| Crystal | Symmetry | Method | Result |
|---|---|---|---|
| rhombohedral Zr3MnFe8 | R3m, No. 160 | r2SCAN | 4d orbital population per Zr atom (occupied states) 3.2; Zr 4d-band center vs. E_F (occupied states) -2.28 eV; 3d orbital population per Mn atom (occupied states) 5.6; Mn 3d-band center vs. E_F (occupied states) -2.30 eV; 3d orbital population per Fe atom (occupied states) 6.8; Fe 3d-band center vs. E_F (occupied states) -2.39 eV |
| hexagonal Sc6FeInTe | P-6, No. 174 | PBEsol | volume 21.1 Å³ per atom |